DFT results

1. Cu2ScO4 (C2/c): r2SCAN vibrational Helmholtz energy A_vib at 50 K 68 meV/atom, vibrational Helmholtz energy A_vib at 100 K 67 meV/atom, vibrational Helmholtz energy A_vib at 200 K 60 meV/atom, vibrational Helmholtz energy A_vib at 298 K 46 meV/atom, vibrational Helmholtz energy A_vib at 600 K -33 meV/atom, vibrational Helmholtz energy A_vib at 1000 K -194 meV/atom
2. perovskite neodymium chromite: r2SCAN+U vibrational Helmholtz energy A_vib at 50 K 66 meV/atom, vibrational Helmholtz energy A_vib at 100 K 64 meV/atom, vibrational Helmholtz energy A_vib at 200 K 56 meV/atom, vibrational Helmholtz energy A_vib at 298 K 40 meV/atom, vibrational Helmholtz energy A_vib at 600 K -44 meV/atom, vibrational Helmholtz energy A_vib at 1000 K -212 meV/atom
3. Rb6AuI3Br2 (C2/m): r2SCAN+rVV10 vibrational Helmholtz energy A_vib at 50 K 9 meV/atom, vibrational Helmholtz energy A_vib at 100 K -3 meV/atom, vibrational Helmholtz energy A_vib at 200 K -44 meV/atom, vibrational Helmholtz energy A_vib at 298 K -97 meV/atom, vibrational Helmholtz energy A_vib at 600 K -303 meV/atom, vibrational Helmholtz energy A_vib at 1000 K -638 meV/atom
4. SrAuIn (Pnma): r2SCAN vibrational Helmholtz energy A_vib at 50 K 15 meV/atom, vibrational Helmholtz energy A_vib at 100 K 7 meV/atom, vibrational Helmholtz energy A_vib at 200 K -25 meV/atom, vibrational Helmholtz energy A_vib at 298 K -70 meV/atom, vibrational Helmholtz energy A_vib at 600 K -249 meV/atom, vibrational Helmholtz energy A_vib at 1000 K -548 meV/atom
5. SmBi2O4I (P4/mmm): r2SCAN vibrational Helmholtz energy A_vib at 50 K 44 meV/atom, vibrational Helmholtz energy A_vib at 100 K 40 meV/atom, vibrational Helmholtz energy A_vib at 200 K 23 meV/atom, vibrational Helmholtz energy A_vib at 298 K -3 meV/atom, vibrational Helmholtz energy A_vib at 600 K -124 meV/atom, vibrational Helmholtz energy A_vib at 1000 K -342 meV/atom
6. Bi2MgS4 (C2/m): r2SCAN vibrational Helmholtz energy A_vib at 50 K 31 meV/atom, vibrational Helmholtz energy A_vib at 100 K 27 meV/atom, vibrational Helmholtz energy A_vib at 200 K 6 meV/atom, vibrational Helmholtz energy A_vib at 298 K -25 meV/atom, vibrational Helmholtz energy A_vib at 600 K -162 meV/atom, vibrational Helmholtz energy A_vib at 1000 K -404 meV/atom
7. skutterudite BaPt4Ge12: r2SCAN vibrational Helmholtz energy A_vib at 50 K 25 meV/atom, vibrational Helmholtz energy A_vib at 100 K 20 meV/atom, vibrational Helmholtz energy A_vib at 200 K -3 meV/atom, vibrational Helmholtz energy A_vib at 298 K -37 meV/atom, vibrational Helmholtz energy A_vib at 600 K -185 meV/atom, vibrational Helmholtz energy A_vib at 1000 K -441 meV/atom
8. Zn2P2S7 (C2): r2SCAN vibrational Helmholtz energy A_vib at 50 K 48 meV/atom, vibrational Helmholtz energy A_vib at 100 K 45 meV/atom, vibrational Helmholtz energy A_vib at 200 K 31 meV/atom, vibrational Helmholtz energy A_vib at 600 K -104 meV/atom, vibrational Helmholtz energy A_vib at 1000 K -309 meV/atom
9. MgInF3 (C2/m): r2SCAN+rVV10 vibrational Helmholtz energy A_vib at 50 K 45 meV/atom, vibrational Helmholtz energy A_vib at 100 K 41 meV/atom, vibrational Helmholtz energy A_vib at 200 K 24 meV/atom, vibrational Helmholtz energy A_vib at 298 K -2 meV/atom, vibrational Helmholtz energy A_vib at 600 K -122 meV/atom, vibrational Helmholtz energy A_vib at 1000 K -339 meV/atom
10. hafnium (Hf) (P63/mmc): r2SCAN vibrational Helmholtz energy A_vib at 50 K 16 meV/atom, vibrational Helmholtz energy A_vib at 100 K 9 meV/atom, vibrational Helmholtz energy A_vib at 200 K -21 meV/atom, vibrational Helmholtz energy A_vib at 298 K -63 meV/atom, vibrational Helmholtz energy A_vib at 600 K -236 meV/atom, vibrational Helmholtz energy A_vib at 1000 K -526 meV/atom
11. ordered CuIn0.5Al0.5S2 (I-4): r2SCAN vibrational Helmholtz energy A_vib at 50 K 40 meV/atom, vibrational Helmholtz energy A_vib at 100 K 37 meV/atom, vibrational Helmholtz energy A_vib at 200 K 20 meV/atom, vibrational Helmholtz energy A_vib at 298 K -6 meV/atom, vibrational Helmholtz energy A_vib at 600 K -128 meV/atom, vibrational Helmholtz energy A_vib at 1000 K -348 meV/atom
12. Ba4OF6 (P63mc): r2SCAN vibrational Helmholtz energy A_vib at 50 K 31 meV/atom, vibrational Helmholtz energy A_vib at 100 K 26 meV/atom, vibrational Helmholtz energy A_vib at 200 K 5 meV/atom, vibrational Helmholtz energy A_vib at 298 K -26 meV/atom, vibrational Helmholtz energy A_vib at 600 K -166 meV/atom, vibrational Helmholtz energy A_vib at 1000 K -410 meV/atom
13. Fe3GaGe2 (P6/mmm): r2SCAN vibrational Helmholtz energy A_vib at 50 K 37 meV/atom, vibrational Helmholtz energy A_vib at 100 K 35 meV/atom, vibrational Helmholtz energy A_vib at 200 K 20 meV/atom, vibrational Helmholtz energy A_vib at 298 K -5 meV/atom, vibrational Helmholtz energy A_vib at 600 K -124 meV/atom, vibrational Helmholtz energy A_vib at 1000 K -340 meV/atom
14. TlCu(CO3)(OH) (P63/m): r2SCAN+rVV10 vibrational Helmholtz energy A_vib at 50 K 111 meV/atom, vibrational Helmholtz energy A_vib at 100 K 108 meV/atom, vibrational Helmholtz energy A_vib at 200 K 95 meV/atom, vibrational Helmholtz energy A_vib at 298 K 75 meV/atom, vibrational Helmholtz energy A_vib at 600 K -16 meV/atom, vibrational Helmholtz energy A_vib at 1000 K -186 meV/atom
15. lithium manganate(V) (Li3MnO4) (Pmn21): r2SCAN+U vibrational Helmholtz energy A_vib at 50 K 78 meV/atom, vibrational Helmholtz energy A_vib at 100 K 77 meV/atom, vibrational Helmholtz energy A_vib at 200 K 71 meV/atom, vibrational Helmholtz energy A_vib at 298 K 58 meV/atom, vibrational Helmholtz energy A_vib at 600 K -15 meV/atom, vibrational Helmholtz energy A_vib at 1000 K -165 meV/atom
16. SrMgNiH4 (P213): r2SCAN vibrational Helmholtz energy A_vib at 50 K 116 meV/atom, vibrational Helmholtz energy A_vib at 100 K 114 meV/atom, vibrational Helmholtz energy A_vib at 200 K 106 meV/atom, vibrational Helmholtz energy A_vib at 298 K 92 meV/atom, vibrational Helmholtz energy A_vib at 600 K 20 meV/atom, vibrational Helmholtz energy A_vib at 1000 K -122 meV/atom